Formula; Symmetry; Case; Method; Longest distance from Si to its first shell of neighbours [Å]; Change in volume [%]
orthorhombic LaRu₂Si; Cmcm; external pressure of 16 GPa; DFT-r2SCAN; 2.384; -8.930